Calculated properties

DFT-r2SCAN run on cristobalite-type BAsO₄ in I-4, tetragonal finished: cell volume V (12 atoms) = 137.0 Å³
DFT-PBE run on Na4BaS2I2 in P4/mmm finished: cell volume V (9 atoms) = 316.4 Å³, volume per atom = 35.16 Å³
DFT-PBEsol run on Co₅Pt₂Cu in P3m1, trigonal finished: cell volume V = 96.52 Å³, number of formula units Z = 1
r²SCAN+rVV10 run on Mg₃HfZr₂Ni₃ in Amm2, orthorhombic finished: cell volume V = 304.9 Å³, number of atoms in the cell = 18
r²SCAN+rVV10 run on NaLaSnTe₃ in Imm2, orthorhombic finished: cell volume V = 402.7 Å³, number of atoms in the cell = 12
DFT-r2SCAN run on B2 ScCu in Pm-3m finished: cell volume V = 33.87 Å³, number of formula units Z = 1, volume per atom = 16.94 Å³
r²SCAN+rVV10 run on TlCdCl₃ in Pnma, orthorhombic finished: cell volume V = 514.4 Å³, number of formula units Z = 4
AM05 run on TiTaWPt in P4mm, tetragonal finished: cell volume V = 63.32 Å³, number of formula units Z = 1
DFT-HSE06 run on SrNiAgSi₂ in F222, orthorhombic finished: cell volume V (20 atoms) = 364.5 Å³, volume per atom = 18.23 Å³
DFT-r2SCAN run on Ba₃Ga₂SnGe in Imm2, orthorhombic finished: cell volume V (14 atoms) = 464.4 Å³
DFT-HSE06 run on Mg₆Ga₂N in Fm-3m, cubic finished: cell volume V = 639.6 Å³, number of atoms in the cell = 36
RPBE run on chalcopyrite ZnSnSb₂ finished: cell volume V (Z = 4) = 542.6 Å³, volume per atom = 33.91 Å³